{"compound": "LaPtSn₂Si", "space_group": "#107", "method": "HSE06", "remark": "without LO-TO splitting", "highest zone-center phonon [cm⁻¹]": 380}
{"compound": "VPt₁₂Sn₃", "space_group": "#123", "method": "r2SCAN", "theoretical band gap with spin-orbit coupling [eV]": 0.00}